First-principles data

Q: What does HSE06 hybrid DFT give for Ta₂V₃Re [R3̄m]?
A: The unit cell volume (hexagonal axes) is 272.2 Å³ and the number of formula units Z is 3.

Q: What does r2SCAN meta-GGA give for Sc₇NbV₈O₃₂ [C2]?
A: The unit cell volume (Z = 2) is 992.6 Å³.